{"formula": "CdHg2Cs3Br9", "sg": "P-3m1, no. 164", "xc": "r2SCAN+rVV10", "volume of the conventional unit cell [Å³]": 508.0, "number of atoms in the cell": 15, "volume per atom [Å³]": 33.87}
{"formula": "Mo5W4Nb", "sg": "P4/mmm, no. 123", "xc": "DFT-r2SCAN", "unit cell volume (10 atoms) [Å³]": 159.3}
{"formula": "Al2IrTa", "sg": "I-4m2, no. 119", "xc": "MACE-MPA-0 (machine-learned potential)", "cell volume V [Å³]": 122.8, "number of formula units Z": 2}
{"formula": "nickel stannate", "sg": "R-3, no. 148", "xc": "DFT-HSE06", "unit cell volume (hexagonal axes, 30 atoms) [Å³]": 333.0}
{"formula": "AuZr4Hf", "sg": "P4/mmm, no. 123", "xc": "SOGGA", "cell volume [Å³]": 126.0, "number of atoms in the cell": 6}
{"formula": "GdBrCl2", "sg": "Cm, no. 8", "xc": "r2SCAN+rVV10", "cell volume V (16 atoms) [Å³]": 523.0}
{"formula": "W2CaSrO8", "sg": "I-4, no. 82", "xc": "PET-MAD-S 1.6 (machine-learned potential)", "cell volume V (24 atoms) [Å³]": 332.0}
{"formula": "Al2Ag2La", "sg": "I4/mmm, no. 139", "xc": "MACE-MPA-0 (machine-learned potential)", "cell volume V [Å³]": 218.7, "number of formula units Z": 2}